Calculated properties

According to r2SCAN meta-GGA, MgBeSi₂C₃ in #194 has a cell volume of 135.2 Å³ and a number of formula units Z of 2.
At the DFT (PBEsol) level, Ni₃Al in #139 shows a unit cell volume (8 atoms) of 87.57 Å³ and a volume per atom of 10.95 Å³.
At the r2SCAN meta-GGA level, TaWB in P3m1 shows a unit cell volume of 40.98 Å³ and a number of atoms in the cell of 3.
According to HSE06 hybrid DFT, Cd4SeS3 in Pm-3m has a cell volume of 167.8 Å³ and a number of formula units Z of 1.
According to DFT (PBEsol), orthorhombic LaLuO₃ has a cell volume of 288.2 Å³ and a number of formula units Z of 4.
At the DFT (PBEsol) level, Ga5AlP5As in P1 shows a unit cell volume of 249.1 Å³ and a number of atoms in the cell of 12.
At the r²SCAN+rVV10 level, Cd₂Ge₂AsP₃ in #5 shows a unit-cell volume of 365.7 Å³, a number of atoms in the cell of 16 and a volume per atom of 22.86 Å³.
According to HSE06 hybrid DFT, ZrAg₅ in #189 has a unit cell volume (6 atoms) of 109.4 Å³.
According to MS-B86bl, IrPt in I41/amd has a cell volume V (8 atoms) of 115.3 Å³ and a volume per atom of 14.41 Å³.
At the r2SCAN meta-GGA level, VMnCo4Ge2 in R-3m shows a unit cell volume (hexagonal axes, Z = 3) of 280.1 Å³.
At the r2SCAN meta-GGA level, LiCuF₄ in #14 shows a volume of the unit cell of 122.9 Å³ and a number of formula units Z of 2.
At the r²SCAN+rVV10 level, LiPdF₆ in #148 shows a volume of the unit cell (hexagonal axes, 24 atoms) of 267.4 Å³.
According to r2SCAN meta-GGA, Ca2ScNbO6 in Fm-3m has a unit cell volume of 515.0 Å³, a number of formula units Z of 4 and a volume per atom of 12.87 Å³.
According to DFT (PBE), cubic double perovskite Pb₂LuNbO₆ has a unit cell volume of 585.0 Å³, a number of atoms in the cell of 40 and a volume per atom of 14.62 Å³.
According to DFT (PBEsol), α-quartz GeO₂ has a unit-cell volume of 122.6 Å³, a number of atoms in the cell of 9 and a volume per atom of 13.62 Å³.
According to vdW-DF-cx, ZrGeO4 in Cmmm has a unit-cell volume of 136.5 Å³ and a number of atoms in the cell of 12.
According to HSE06 hybrid DFT, orthorhombic LaInO₃ in #62 has a volume of the conventional unit cell of 279.8 Å³ and a number of atoms in the cell of 20.
According to PET-OMAD-S (machine-learned potential), TaNb₂W₂Mo in #38 has a unit cell volume of 197.7 Å³ and a number of formula units Z of 2.
According to r²SCAN+rVV10, zinc-blende CdSe in #216 has a volume of the unit cell of 227.1 Å³ and a number of formula units Z of 4.
At the LAK level, Pb2MoO5 in C2/m shows a unit cell volume (32 atoms) of 571.5 Å³.
According to HSE06 hybrid DFT, CrAl in Cmcm (remark: doubtful: it relaxed to a cell whose proportions differ from the given one's by over 8%) has a unit cell volume of 133.5 Å³ and a number of formula units Z of 4.
At the DFT-LDA level, CaScCu2Pb2 in P-3m1 shows a volume of the conventional unit cell (6 atoms) of 123.6 Å³ and a volume per atom of 20.60 Å³.
At the r2SCAN meta-GGA level, Ag13Au3 in Amm2 shows a unit cell volume (Z = 2) of 554.2 Å³ and a volume per atom of 17.32 Å³.
According to DFT (PBEsol), Ba₄PBiO in #107 has a cell volume (Z = 2) of 472.7 Å³ and a volume per atom of 33.77 Å³.
At the r2SCAN meta-GGA level, Ta₆GaSb in #200 shows a unit cell volume (8 atoms) of 142.5 Å³.
According to r2SCAN meta-GGA, LuNpO4 in P4/mmm has a unit-cell volume (6 atoms) of 73.32 Å³.
At the PBE+U level, LuV₄Ag₃O₁₂ in #12 shows a unit cell volume (Z = 2) of 442.4 Å³.
At the mBEEF level, AuZn in #187 shows a volume of the unit cell of 36.71 Å³ and a number of formula units Z of 1.
According to r²SCAN+rVV10, LuAcCl₆ in #84 has a cell volume (Z = 2) of 484.3 Å³.
At the r2SCAN meta-GGA level, AlRhO₃ in #194 shows a unit cell volume (Z = 2) of 97.70 Å³.
According to r2SCAN meta-GGA, Sr₂InAlO₅ in #62 has a cell volume of 521.6 Å³ and a number of atoms in the cell of 36.
At the HSE06 hybrid DFT level, RhInSn in #46 shows a conventional cell volume (Z = 4) of 235.4 Å³.